Ag2S (Cmcm), conduction electrons | r²SCAN+SOC | thermopower at 900 K for a doping level of 1e+18 cm⁻³ -559 uV/K | thermopower at 900 K for a doping level of 1e+19 cm⁻³ -364 uV/K | thermopower at 900 K for a doping level of 1e+20 cm⁻³ -194 uV/K | thermopower at 900 K for a doping level of 1e+21 cm⁻³ -106 uV/K